First-principles data

When CsErCdTe3 (Cmcm) is calculated with r²SCAN+rVV10, the isochoric heat capacity C_V at T = 50 K is 90.0 J/(mol K), the isochoric heat capacity C_V at T = 100 K is 128.4 J/(mol K), the isochoric heat capacity C_V at T = 200 K is 143.4 J/(mol K), the isochoric heat capacity C_V at T = 298 K is 147.0 J/(mol K), the isochoric heat capacity C_V at T = 600 K is 148.8 J/(mol K) and the isochoric heat capacity C_V at T = 1000 K is 149.4 J/(mol K).